Simulation summary

With r2SCAN with HSE06 band edges, we obtain for antisite Zn on the Mg sublattice (ZnMg) in ordered Mg$_{0.125}$Zn$_{0.875}$Se in F$\bar{4}$3m, no. 216 (at the defect's most favorable μ limit) (remark: Its formation energy is below zero at every Fermi level, so either the crystal takes up this defect in bulk, or a competing phase that would limit it isn't listed) a defect formation energy of the +2 charge state for E$_F$ at the valence band edge of 0.78 eV and a defect formation energy of the 0 charge state for E$_F$ at the valence band edge of -0.12 eV.

With r2SCAN with HSE06 band edges, we obtain for a substitutional C impurity at the O site (CO) in zircon-type ErPO$_4$ (at the defect's most favorable μ limit) (remark: further charges may be stable) a defect formation energy of the +2 charge state for E$_F$ at the valence band edge of 0.42 eV, a defect formation energy of the +1 charge state for E$_F$ at the valence band edge of 2.04 eV, a defect formation energy of the 0 charge state for E$_F$ at the valence band edge of 4.41 eV, a defect formation energy of the -1 charge state for E$_F$ at the valence band edge of 8.60 eV and a defect formation energy of the -2 charge state for E$_F$ at the valence band edge of 13.88 eV.

With r2SCAN with HSE06 band edges, we obtain for antisite Sn on the Cd sublattice (SnCd) in cadmium tin fluoride CdSnF$_6$ in R$\bar{3}$, no. 148 (at the defect's most favorable μ limit) (remark: further charges may be stable) a defect formation energy of the +2 charge state for E$_F$ at the valence band edge of -7.92 eV and a defect formation energy of the +1 charge state for E$_F$ at the valence band edge of -3.69 eV.

Calculations on a vacancy on the Ge sublattice (VGe) in Ga$_2$Na$_2$GeO$_6$ in C2/m, no. 12 (at the defect's most favorable μ limit) with r2SCAN with HSE06 band edges (remark: further charges may be stable) yield a defect formation energy of the +1 charge state for E$_F$ at the valence band edge of 5.60 eV, a defect formation energy of the 0 charge state for E$_F$ at the valence band edge of 7.01 eV, a defect formation energy of the -1 charge state for E$_F$ at the valence band edge of 9.26 eV, a defect formation energy of the -2 charge state for E$_F$ at the valence band edge of 11.60 eV, a defect formation energy of the -3 charge state for E$_F$ at the valence band edge of 13.77 eV and a defect formation energy of the -4 charge state for E$_F$ at the valence band edge of 17.81 eV.

Calculations on a substitutional As impurity at the Zr site (AsZr) in ordered Hf$_{0.5}$Zr$_{0.5}$O$_2$ in Cmmm, no. 65 (at the defect's most favorable μ limit) with r2SCAN with HSE06 band edges yield a defect formation energy of the +1 charge state for E$_F$ at the valence band edge of -1.40 eV, a defect formation energy of the 0 charge state for E$_F$ at the valence band edge of 1.80 eV and a defect formation energy of the -1 charge state for E$_F$ at the valence band edge of 3.98 eV.

Calculations on O on Br's site in ZnBr2 in I41/acd (site 16d at 0 0.25 0.0, in the growth that favours it most) with r2SCAN+rVV10 with HSE06 band edges yield a defect formation energy of the 0 charge state for E$_F$ at the valence band edge of 2.62 eV and a defect formation energy of the -1 charge state for E$_F$ at the valence band edge of 4.52 eV.

Calculations on Sn on Si's site in Cd2SnSiAs4 in I-4 (in the growth that favours it most) with r2SCAN+rVV10 with HSE06 band edges yield a defect formation energy of the 0 charge state for E$_F$ at the valence band edge of 0.14 eV.

With r2SCAN with HSE06 band edges, we obtain for Ba vacancy in cubic BaF2 in Fm-3m (in the growth that favours it most) (remark: further charges may be stable) a defect formation energy of the -1 charge state for E$_F$ at the valence band edge of 4.69 eV and a defect formation energy of the -2 charge state for E$_F$ at the valence band edge of 7.68 eV.

With r2SCAN with HSE06 band edges, we obtain for a substitutional N impurity at the Sb site (NSb) in hafnium zirconium platinum antimonide Hf$_2$ZrPt$_4$Sb$_4$ in I$\bar{4}$2m, no. 121 (Wyckoff site 4e at 0, 0, 0.27, growth conditions giving the lowest defect formation energy) (remark: further charges may be stable) a defect formation energy of the +2 charge state for E$_F$ at the valence band edge of 6.90 eV, a defect formation energy of the -1 charge state for E$_F$ at the valence band edge of 6.53 eV, a defect formation energy of the -2 charge state for E$_F$ at the valence band edge of 6.98 eV and a defect formation energy of the -4 charge state for E$_F$ at the valence band edge of 10.13 eV.

With r2SCAN with HSE06 band edges, we obtain for a vacancy on the Zn sublattice (VZn) in double perovskite MoZnSr$_2$O$_6$ in I4/m, no. 87 (at the defect's most favorable μ limit) (remark: further charges may be stable) a defect formation energy of the +1 charge state for E$_F$ at the valence band edge of 1.95 eV, a defect formation energy of the 0 charge state for E$_F$ at the valence band edge of 3.81 eV and a defect formation energy of the -2 charge state for E$_F$ at the valence band edge of 5.71 eV.

Calculations on a vacancy on the Bi sublattice (VBi) in bismuthinite (Bi$_2$S$_3$) (4c site (0.01, 0.25, 0.17), most favorable growth conditions for this defect) with r2SCAN+rVV10 with HSE06 band edges yield a defect formation energy of the -3 charge state for E$_F$ at the valence band edge of 4.50 eV.

Calculations on a vacancy on the Sc sublattice (VSc) in copper scandium gallium oxide Cu$_2$ScGaO$_4$ in P$\bar{3}$m1, no. 164 (at the defect's most favorable μ limit) with r2SCAN with HSE06 band edges (remark: further charges may be stable) yield a defect formation energy of the -2 charge state for E$_F$ at the valence band edge of 5.40 eV and a defect formation energy of the -3 charge state for E$_F$ at the valence band edge of 6.51 eV.

With r2SCAN with HSE06 band edges, we obtain for interstitial H in SrSnF6 in Fm-3m (in the growth that favours it most) a defect formation energy of the +1 charge state for E$_F$ at the valence band edge of -3.28 eV, a defect formation energy of the 0 charge state for E$_F$ at the valence band edge of 2.87 eV and a defect formation energy of the -1 charge state for E$_F$ at the valence band edge of 8.70 eV.

With r2SCAN with HSE06 band edges, we obtain for a vacancy on the B sublattice (VB) in Ba$_3$AlB$_3$O$_9$ in R$\bar{3}$, no. 148 (at the defect's most favorable μ limit) a defect formation energy of the +2 charge state for E$_F$ at the valence band edge of 1.00 eV, a defect formation energy of the +1 charge state for E$_F$ at the valence band edge of 1.67 eV, a defect formation energy of the 0 charge state for E$_F$ at the valence band edge of 3.44 eV, a defect formation energy of the -1 charge state for E$_F$ at the valence band edge of 5.30 eV, a defect formation energy of the -2 charge state for E$_F$ at the valence band edge of 8.72 eV and a defect formation energy of the -3 charge state for E$_F$ at the valence band edge of 11.58 eV.

With r2SCAN+rVV10 with HSE06 band edges, we obtain for a substitutional Nd impurity at the Zn site (NdZn) in defect chalcopyrite Al$_2$ZnTe$_4$ (at the defect's most favorable μ limit) a defect formation energy of the +1 charge state for E$_F$ at the valence band edge of 0.54 eV, a defect formation energy of the 0 charge state for E$_F$ at the valence band edge of 2.30 eV, a defect formation energy of the -1 charge state for E$_F$ at the valence band edge of 4.57 eV and a defect formation energy of the -2 charge state for E$_F$ at the valence band edge of 7.51 eV.

Calculations on antisite Mg on the Sr sublattice (MgSr) in Mg$_3$SrSiN$_4$ in I4$_1$/a, no. 88 (at the defect's most favorable μ limit) with r2SCAN with HSE06 band edges yield a defect formation energy of the 0 charge state for E$_F$ at the valence band edge of 1.27 eV, a defect formation energy of the -1 charge state for E$_F$ at the valence band edge of 4.86 eV and a defect formation energy of the -2 charge state for E$_F$ at the valence band edge of 8.89 eV.

Calculations on Si on Mg's site in clinoenstatite (MgSiO3) in P21/c (site 4e at 0.24 0.01 0.46, in the growth that favours it most) with r2SCAN with HSE06 band edges (remark: further charges may be stable) yield a defect formation energy of the +2 charge state for E$_F$ at the valence band edge of -4.93 eV, a defect formation energy of the +1 charge state for E$_F$ at the valence band edge of -0.94 eV and a defect formation energy of the 0 charge state for E$_F$ at the valence band edge of 3.59 eV.

With r2SCAN with HSE06 band edges, we obtain for a substitutional C impurity at the O site (CO) in β-B$_2$O$_3$ in Cmc2$_1$, no. 36 (8b lattice site, (x, y, z) = (0.21, 0.13, 0.35), growth limit where this defect forms most easily) (remark: further charges may be stable) a defect formation energy of the 0 charge state for E$_F$ at the valence band edge of 3.56 eV, a defect formation energy of the -1 charge state for E$_F$ at the valence band edge of 7.20 eV and a defect formation energy of the -2 charge state for E$_F$ at the valence band edge of 13.99 eV.

With r2SCAN with HSE06 band edges, we obtain for Ti vacancy in PbTi2O6 in C2/m (in equilibrium with the phases into which the crystal would decompose) a defect formation energy of the -4 charge state for E$_F$ at the valence band edge of 11.43 eV.

Calculations on a H interstitial defect (H$_{\mathrm{i}}$) in calcium bismuth selenide Ca$_2$Bi$_2$Se$_5$ in P$\bar{3}$m1, no. 164 (at the defect's most favorable μ limit) with r2SCAN+rVV10 with HSE06 band edges yield a defect formation energy of the +1 charge state for E$_F$ at the valence band edge of 0.57 eV and a defect formation energy of the -1 charge state for E$_F$ at the valence band edge of 2.69 eV.

With r2SCAN with HSE06 band edges, we obtain for Tm vacancy in LaTmO3 in Pnma (in the growth that favours it most) (remark: further charges may be stable) a defect formation energy of the +3 charge state for E$_F$ at the valence band edge of 2.96 eV, a defect formation energy of the +2 charge state for E$_F$ at the valence band edge of 3.46 eV, a defect formation energy of the +1 charge state for E$_F$ at the valence band edge of 4.34 eV, a defect formation energy of the 0 charge state for E$_F$ at the valence band edge of 5.70 eV, a defect formation energy of the -1 charge state for E$_F$ at the valence band edge of 7.14 eV and a defect formation energy of the -3 charge state for E$_F$ at the valence band edge of 9.49 eV.

With r2SCAN+rVV10 with HSE06 band edges, we obtain for interstitial Mg in CaAl2Si2-type BaMg2As2 in P-3m1 (in the growth that favours it most) (remark: further charges may be stable) a defect formation energy of the +2 charge state for E$_F$ at the valence band edge of -1.30 eV, a defect formation energy of the +1 charge state for E$_F$ at the valence band edge of 0.27 eV and a defect formation energy of the 0 charge state for E$_F$ at the valence band edge of 1.91 eV.

With r2SCAN with HSE06 band edges, we obtain for a vacancy on the O sublattice (VO) in magnesium cadmium oxide Mg$_2$CdO$_3$ in P$\bar{3}$m1, no. 164 (2d (1/3, 2/3, z) with z = 0.81, growth limit where the defect's ΔH$_f$ is lowest) (remark: further charges may be stable) a defect formation energy of the +2 charge state for E$_F$ at the valence band edge of -2.69 eV, a defect formation energy of the +1 charge state for E$_F$ at the valence band edge of -0.61 eV and a defect formation energy of the 0 charge state for E$_F$ at the valence band edge of 1.78 eV.

Calculations on a substitutional C impurity at the N site (CN) in Ti$_3$O$_3$N$_2$ in Cmcm, no. 63 (host decomposition products as atomic reservoirs) with r2SCAN with HSE06 band edges (remark: further charges may be stable) yield a defect formation energy of the +1 charge state for E$_F$ at the valence band edge of 2.98 eV, a defect formation energy of the 0 charge state for E$_F$ at the valence band edge of 4.47 eV and a defect formation energy of the -1 charge state for E$_F$ at the valence band edge of 5.24 eV.